DFT results

Cs2Nd2US6 in C2/m
functional: r²SCAN+rVV10
formation energy: -2.0 eV atom⁻¹